First-principles data

potassium niobium oxide [P2₁/c, No. 14] by DFT (PBEsol) => ρ 3.76 g/cc, energy above the lowest-energy combination of other phases 34 meV per atom; vs measured: KNbO3 (distorted perovskite, Amm2): density 4.62 g/cm³
cubic GeTe(100) grown on orthorhombic Zn₂SnO₄(001) [spinel (100)] by r2SCAN+rVV10 => ideal work of separation 1.26 J m-2, minimum atom–atom distance between film and substrate 1.84 Å, interface dipole Δ 0.19 eV
MgCa₁₁Sb₉ [Iba2, No. 45] by r2SCAN+rVV10 => N(EF) with SOC 0.21 per eV per atom
Pd2AuZn3 [P4/mmm], at 10 GPa by r2SCAN meta-GGA => density of electronic states g(E) within roughly 0.2 eV on either side of the Fermi level 0.269 states/eV per atom